Calculated properties

Task: estimate the r2SCAN meta-GGA result for C14 VBe2 (space group P63/mmc).
Answer: vanadium 3d occupation number per atom 3.8 and normalized first moment of the occupied V 3d projected density of states about E$_{F}$ -1.39 eV

Q: What does r2SCAN meta-GGA give for a neutral N monovacancy (V$_{\mathrm{N}}$) in B$_{8}$N$_{8}$O$_{6}$Ti$_{3}$ (space group P$\bar{1}$)?
A: The M$_{tot}$(with vacancy) − M$_{tot}$(pristine) is 1 μ_B.